DFT results

HfTi2N2 [R-3m] was studied in r2SCAN meta-GGA, where its volume of the unit cell (hexagonal axes) equals 181.8 Å³ and its number of atoms in the cell equals 15.